{"formula": "TiMn₂Ga₃ intermetallic", "sg": "Cmmm", "case": "(100) slab, 3.8 Å thick layer", "xc": "DFT (PBEsol)", "remark": "doubtful", "mean distance to the nearest neighbour [Å]": 2.542, "distance between the film's outermost nuclei [Å]": 2.195, "shortest distance between two atoms [Å]": 2.481}
{"formula": "Ga₂SnF₈ (gallium tin fluoride)", "sg": "P-3m1", "xc": "DFT (r2SCAN)", "electrons per atom (filled shells, Sn 5p)": 0.6, "band centre from the valence band top (filled shells, Sn 5p) [eV]": -4.78, "electrons per atom (filled shells, F 2p)": 5.6, "band centre from the valence band top (filled shells, F 2p) [eV]": -3.62}
{"formula": "I4₁/amd ZrSiO₄ (100)/P4₂/mnm TiO₂ (110)", "xc": "r2SCAN+rVV10", "work of separation [J/m²]": 0.694, "shortest distance across [Å]": 2.10, "interface dipole [eV]": -0.564}
{"formula": "uranyl chloride", "sg": "Pnma", "case": "missing oxygen atom, crystallographic site 4c, frac. coords. [0.3, 0.25, 0.94]", "xc": "r2SCAN with HSE06 band edges", "remark": "further charges may be stable", "transition level above valence band (+2/+1) [eV]": 0.48, "transition level below conduction band (+2/+1) [eV]": 2.95, "transition level above valence band (+1/0) [eV]": 1.77, "transition level below conduction band (+1/0) [eV]": 1.66}